Calculated properties

crystal; space group; method; result
Br5 Cl1 Ti3; #8; PET-OMat-S+D3(BJ) (machine-learned potential); unit-cell volume (Z = 2) 392.6 Å³
Hf1 O6 Pd2; #7; r²SCAN; "unit-cell volume 775.4 Å³; number of atoms in the cell 72"
Au2 Lu1 Sn1; #225; MACE-MPA-0 (machine-learned potential); "unit-cell volume (Z = 4) 339.8 Å³; volume per atom 21.24 Å³"
Au1 Ni2 Ti1; #225; PBEsol; "unit-cell volume 209.3 Å³; number of atoms in the cell 16"
Al3 Ge3 Y1; #194; r²SCAN; unit-cell volume (14 atoms) 305.3 Å³
β-Li3PO4; Pmn21; r²SCAN; unit-cell volume (16 atoms) 153.6 Å³
Y2GaSn; Amm2; r²SCAN+rVV10; "unit-cell volume (Z = 2) 203.5 Å³; volume per atom 25.44 Å³"
Ca1 Cu2 Pb2 Sc1; #164; r²SCAN+rVV10; "unit-cell volume 130.5 Å³; number of formula units Z 1"